First-principles data

r2SCAN+U predicts that the strontium gallium molybdenum oxide SrGaMoO5 in C2/c has a largest spin magnetic moment in an atom-centered sphere of 0.56 μB and an energy of the lowest competing magnetic order relative to the lowest altermagnetic order of -21 meV per magnetic atom. r2SCAN meta-GGA gives the barium silver gallium fluoride BaAg2GaF8 in P-1 a largest spin magnetic moment in an atom-centered sphere of 0.31 μB. r2SCAN+U gives the aluminum vanadium oxide Al4VO7 in Cmcm a largest spin magnetic moment in an atom-centered sphere of 2.27 μB. r2SCAN+rVV10 predicts that Rb2Hg2UI6 in C2/m has a largest spin magnetic moment in an atom-centered sphere of 2.11 μB. r2SCAN+rVV10 gives the nickel chromium telluride Ni2CrTe3 in P21/m a largest spin magnetic moment in an atom-centered sphere of 2.94 μB. r2SCAN meta-GGA gives the Sc-Fe-Ga compound Sc2Fe3Ga in R-3m a largest spin magnetic moment in an atom-centered sphere of 2.47 μB. r2SCAN meta-GGA gives Bi1 Ni9 S8 Te1 in P4/mmm a largest spin magnetic moment in an atom-centered sphere of 0.43 μB. r2SCAN meta-GGA predicts that the Cr-Rh-Cu compound Cr5Rh6Cu in Immm has a largest spin magnetic moment in an atom-centered sphere of 2.85 μB.